Sc6Sn2CN (P4/mmm, tetragonal) by DFT (r2SCAN) => volume per atom 18 Å^3/atom